rev-vdW-DF2 run on BiIrTe [R3, #146] finished: formation enthalpy = -0.19 eV per atom
PBE run on V2CoB5 [Cmcm, #63] finished: formation enthalpy = -0.67 eV per atom
LDA run on TaCu2Ga [Fm-3m, #225] finished: formation enthalpy = 0.07 eV per atom
r²SCAN+rVV10 run on KAsH2 [Cm, #8] finished: formation enthalpy = -0.29 eV per atom